DFT results

With r2SCAN, we obtain for Sr₆N₃HCl₂ (P3̄m1, No. 164) a unit cell volume of 263.3 Å³, a number of formula units Z of 1 and a volume per atom of 21.94 Å³.
With PET-OMAD-S (machine-learned potential), we obtain for GeSi₂O₆ (C2, No. 5) a unit cell volume (Z = 2) of 235.7 Å³.
Calculations on Hf₂Nb₂TiC₅ (hafnium niobium titanium carbide) (I4mm, No. 107) with PET-OMat-S (machine-learned potential) yield a unit cell volume of 232.7 Å³ and a number of formula units Z of 2.
With HSE06, we obtain for TaPd2Cu (I4/mmm) a unit cell volume of 116.2 Å³ and a number of formula units Z of 2.
Calculations on TmNi₄B (thulium nickel boride) (P6/mmm, No. 191) with r2SCAN yield a unit cell volume of 142.4 Å³, a number of atoms in the cell of 12 and a volume per atom of 11.87 Å³.
Calculations on Mn2Hg2S3Te (Pmmm) with SevenNet-l3i5 (machine-learned potential) (remark: not the ground state) yield a unit cell volume of 173.0 Å³ and a number of formula units Z of 1.
With r2SCAN, we obtain for ErIr₃B₂ (erbium iridium boride) (P6/mmm, No. 191) a unit cell volume of 79.44 Å³ and a number of atoms in the cell of 6.
Calculations on intermetallic Nb₂CuZn₂Al (C2/m, No. 12) with r2SCAN yield a unit cell volume (Z = 2) of 175.3 Å³ and a volume per atom of 14.61 Å³.